ZnCdLu2 in No. 225 by r²SCAN => ρ 9.72 g cm⁻³, E_hull (compound itself excluded from the hull) 24 meV atom⁻¹, E_coh 3.13 eV per atom, electronic DOS g(EF) 0.61 per eV per atom